DFT results

formula, symmetry, functional, scandium 3d occupation number per atom, band center ε_3d − EF of occupied Sc states [eV], indium 5s occupation number per atom, band center ε_5s − EF of occupied In states [eV], indium 5p occupation number per atom, band center ε_5p − EF of occupied In states [eV]
Ga2InSc, P4/mmm, r²SCAN, 2.1, -2.07, 1.0, -6.01, 2.0, -4.03